Calculated properties

Task: estimate the PBE0 result for Rb$_{3}$LaF$_{6}$ (P2$_{1}$/c).
Answer: conventional cell volume (20 atoms) 456.2 Å³ and volume per atom 22.81 Å³

Q: What does r²SCAN+rVV10 give for Ag$_{2}$TeBr$_{6}$ (R$\bar{3}$)?
A: The unit cell volume (hexagonal axes) is 783.0 Å³, the number of atoms in the cell is 27 and the volume per atom is 29.00 Å³.

Q: What does GGA-PBEsol give for Ir4Bi4SeS3 (R3)?
A: The unit cell volume (hexagonal axes, 36 atoms) is 706.6 Å³ and the volume per atom is 19.63 Å³.

Q: What does r²SCANh give for CdInAlSe4 (I-4)?
A: The conventional cell volume is 390.7 Å³, the number of atoms in the cell is 14 and the volume per atom is 27.91 Å³.

Task: estimate the PET-MAD-S 1.6 (machine-learned potential) result for Sc$_{6}$SiTe$_{4}$S (C2/m).
Answer: unit-cell volume (24 atoms) 564.7 Å³

Q: What does PET-MAD-S 1.6 (machine-learned potential) give for GaAl$_{3}$B$_{2}$N$_{6}$ (P3m1)?
A: The volume of the conventional unit cell is 109.3 Å³, the number of formula units Z is 1 and the volume per atom is 9.110 Å³.

Task: estimate the GGA-PBE result for B1 titanium(IV) carbide.
Answer: unit cell volume 81.35 Å³ and number of atoms in the cell 8

Task: estimate the MACE-MPA-0 (machine-learned potential) result for ordered In$_{0.5}$Ga$_{0.5}$AlO$_{3}$ (R3).
Answer: cell volume V (hexagonal axes, 30 atoms) 301.5 Å³

Q: What does r²SCAN+U give for Na$_{2}$Cu$_{2}$Mn$_{2}$Cl$_{11}$ (P$\bar{1}$)?
A: The conventional cell volume (Z = 1) is 394.6 Å³.

Q: What does PBEsol+D3(BJ) give for ZnAlAsS (R3m)?
A: The cell volume V (hexagonal axes, 12 atoms) is 246.3 Å³.

Task: estimate the r²SCAN+rVV10 result for Mg$_{4}$(BH$_{4}$)(BO$_{3}$)$_{2}$F (P2).
Answer: cell volume V (Z = 1) 240.1 Å³

Task: estimate the HSE06 result for BeCO3·H2O (Cc).
Answer: volume of the unit cell (Z = 4) 293.4 Å³

Q: What does MACE-MPA-0 (machine-learned potential) give for ScPbIO$_{6}$ (P312)?
A: The conventional cell volume is 138.6 Å³ and the number of formula units Z is 1.

Q: What does r²SCAN give for Mn$_{5}$Fe$_{2}$S$_{8}$ (P$\bar{4}$2m)?
A: The volume of the unit cell (Z = 1) is 320.7 Å³.

Q: What does HSE06+D3 give for YB4 (P4/mbm)?
A: The unit cell volume is 195.2 Å³ and the number of formula units Z is 4.

Task: estimate the r²SCAN+rVV10 result for Ga$_{8}$Al$_{8}$GeSi$_{3}$Sb$_{8}$Te$_{4}$ (P222).
Answer: unit cell volume 876.5 Å³ and number of formula units Z 1

Q: What does MACE-MPA-0 (machine-learned potential) give for Ge2Sb2Se2S3 (Cm)?
A: The volume of the conventional unit cell is 473.1 Å³ and the number of atoms in the cell is 18.

Q: What does SevenNet-l3i5 (machine-learned potential) give for CsLaSn$_{2}$O$_{6}$ (I$\bar{4}$2m)?
A: The cell volume V is 289.7 Å³ and the number of atoms in the cell is 20.

Task: estimate the PET-OMat-S (machine-learned potential) result for Sc$_{6}$In$_{3}$PN$_{2}$ (C2/m).
Answer: cell volume 453.7 Å³ and number of atoms in the cell 24

Q: What does optPBE-vdW give for LiNbIrAl (P4$_{2}$22)?
A: The cell volume V (16 atoms) is 243.2 Å³.

Q: What does r²SCAN+rVV10 give for Ba$_{2}$LaAlTe$_{5}$ (Cmc2$_{1}$)?
A: The volume of the unit cell (Z = 4) is 1325 Å³.

Q: What does AM05 give for Sr2VReO6 (Fm-3m)?
A: The volume of the conventional unit cell is 467.7 Å³, the number of formula units Z is 4 and the volume per atom is 11.69 Å³.

Task: estimate the r²SCAN+D3(BJ) result for Mg2SiGeSe6 (R3).
Answer: unit cell volume (hexagonal axes) 644.2 Å³ and number of formula units Z 3

Q: What does r²SCAN give for Sc$_{4}$FeCo$_{3}$ (I4/mmm)?
A: The cell volume (16 atoms) is 252.3 Å³.

Task: estimate the GGA-PBEsol result for MnFe3 (P-6m2).
Answer: cell volume 39.66 Å³ and number of atoms in the cell 4

Task: estimate the HSE06 result for CuZnGaO$_{2}$(SO$_{4}$) (Cc).
Answer: conventional cell volume 803.2 Å³, number of formula units Z 4 and volume per atom 20.08 Å³

Q: What does r²SCAN give for Hg$_{2}$Zn$_{2}$O$_{2}$(SO$_{4}$)$_{2}$·H$_{2}$O (Pbcm)?
A: The unit cell volume (Z = 4) is 895.3 Å³.

Q: What does MACE-MPA-0 (machine-learned potential) give for ordered In$_{0.5}$Sc$_{0.5}$BN$_{2}$ (I$\bar{4}$2m)?
A: The volume of the unit cell is 156.7 Å³ and the number of atoms in the cell is 16.

Q: What does GGA-PBE give for GeSc$_{2}$Te$_{4}$ (I$\bar{4}$m2)?
A: The conventional cell volume (Z = 2) is 409.3 Å³.

Q: What does vdW-DF3-opt2 give for AsTeI (P3m1)?
A: The unit cell volume is 94.29 Å³, the number of formula units Z is 1 and the volume per atom is 31.43 Å³.

Task: estimate the r²SCAN result for VTiSi$_{2}$ (Cmmm).
Answer: unit-cell volume 108.7 Å³, number of atoms in the cell 8 and volume per atom 13.59 Å³

Q: What does LAK give for MgLaNS (P4/mmm)?
A: The conventional cell volume is 78.29 Å³, the number of atoms in the cell is 4 and the volume per atom is 19.57 Å³.